Calculations on GaAlIn2P2As2 (Cmm2) with PBEsol yield a unit cell volume of 383.8 Å³ and a number of formula units Z of 2.
Calculations on sodium (Na) (Im-3m) with PBEsol yield a unit cell volume (2 atoms) of 72.56 Å³ and a volume per atom of 36.28 Å³.